[r²SCAN] orthorhombic Pt2CuZn8 (Immm): electric field gradient (EFG) V_zz at copper nuclei = 1.17 ×10²¹ V/m², EFG asymmetry parameter η at the Cu site = 0.39, modulus of the copper nuclear quadrupole coupling e²Qq/h = 6.24 MHz, highest pure quadrupole resonance frequency of copper = 3.20 MHz
[r²SCAN] orthorhombic Y4Pt3Cu (Pmm2): electric field gradient (EFG) V_zz at copper nuclei = -4.18 ×10²¹ V/m², EFG asymmetry parameter η at the Cu site = 0.75, modulus of the copper nuclear quadrupole coupling e²Qq/h = 22.2 MHz, highest pure quadrupole resonance frequency of copper = 12.1 MHz
[r²SCAN] tetragonal Pd6InSn (P4/mmm): electric field gradient (EFG) V_zz at indium nuclei = 0.63 ×10²¹ V/m², EFG asymmetry parameter η at the In site = 0.00, modulus of the indium nuclear quadrupole coupling e²Qq/h = 11.7 MHz, highest pure quadrupole resonance frequency of indium = 1.95 MHz, electric field gradient (EFG) V_zz at tin nuclei = -0.51 ×10²¹ V/m², EFG asymmetry parameter η at the Sn site = 0.00
[r2SCAN+rVV10] orthorhombic Ra3ThSe7 (Imm2): electric field gradient (EFG) V_zz at thorium nuclei = -10.2 ×10²¹ V/m², EFG asymmetry parameter η at the Th site = 0.29, modulus of the thorium nuclear quadrupole coupling e²Qq/h = 770 MHz, highest pure quadrupole resonance frequency of thorium = 227 MHz
[r2SCAN+U+rVV10] monoclinic LiTiBr4 (P2/m): electric field gradient (EFG) V_zz at lithium nuclei = 0.019 ×10²¹ V/m², EFG asymmetry parameter η at the Li site = 0.54, modulus of the lithium nuclear quadrupole coupling e²Qq/h = 0.018 MHz, highest pure quadrupole resonance frequency of lithium = 0.010 MHz, electric field gradient (EFG) V_zz at titanium nuclei = 5.07 ×10²¹ V/m², EFG asymmetry parameter η at the Ti site = 0.06
[r²SCAN] Sr2Pt3Al9 (Cmcm): electric field gradient (EFG) V_zz at strontium nuclei = -0.38 ×10²¹ V/m², modulus of the strontium nuclear quadrupole coupling e²Qq/h = 2.82 MHz, highest pure quadrupole resonance frequency of strontium = 0.467 MHz
[r2SCAN+rVV10] monoclinic Bi2RhS4Cl (C2/m): electric field gradient (EFG) V_zz at chlorine nuclei = -8.11 ×10²¹ V/m², EFG asymmetry parameter η at the Cl site = 0.67, modulus of the chlorine nuclear quadrupole coupling e²Qq/h = 16.0 MHz, highest pure quadrupole resonance frequency of chlorine = 8.59 MHz
[r2SCAN+rVV10] rhombohedral MgIn4GeSe8 (R3m): electric field gradient (EFG) V_zz at magnesium nuclei = 0.01 ×10²¹ V/m², electric field gradient (EFG) V_zz at germanium nuclei = -1.12 ×10²¹ V/m², EFG asymmetry parameter η at the Ge site = 0.00, modulus of the germanium nuclear quadrupole coupling e²Qq/h = 5.29 MHz, highest pure quadrupole resonance frequency of germanium = 0.882 MHz
[r²SCAN] Sc2Nb2C3 (C2/m): electric field gradient (EFG) V_zz at scandium nuclei = -2.29 ×10²¹ V/m², EFG asymmetry parameter η at the Sc site = 0.50, modulus of the scandium nuclear quadrupole coupling e²Qq/h = 12.2 MHz, highest pure quadrupole resonance frequency of scandium = 2.54 MHz, electric field gradient (EFG) V_zz at niobium nuclei = 8.44 ×10²¹ V/m², EFG asymmetry parameter η at the Nb site = 0.17
[r²SCAN] monoclinic SrVN2 (P21/c): electric field gradient (EFG) V_zz at strontium nuclei = -8.14 ×10²¹ V/m², EFG asymmetry parameter η at the Sr site = 0.31, modulus of the strontium nuclear quadrupole coupling e²Qq/h = 60.0 MHz, highest pure quadrupole resonance frequency of strontium = 9.93 MHz, electric field gradient (EFG) V_zz at vanadium nuclei = -6.46 ×10²¹ V/m², EFG asymmetry parameter η at the V site = 0.94
[r²SCAN] CsRbTl2F4 (P2/m): electric field gradient (EFG) V_zz at cesium nuclei = -3.98 ×10²¹ V/m², EFG asymmetry parameter η at the Cs site = 0.62, modulus of the cesium nuclear quadrupole coupling e²Qq/h = 0.330 MHz, highest pure quadrupole resonance frequency of cesium = 0.068 MHz, electric field gradient (EFG) V_zz at rubidium nuclei = -2.60 ×10²¹ V/m², EFG asymmetry parameter η at the Rb site = 0.57
[r²SCAN] hexagonal Sc3Ni2Al4 (P-6): electric field gradient (EFG) V_zz at scandium nuclei = 1.04 ×10²¹ V/m², EFG asymmetry parameter η at the Sc site = 0.01, modulus of the scandium nuclear quadrupole coupling e²Qq/h = 5.53 MHz, highest pure quadrupole resonance frequency of scandium = 1.18 MHz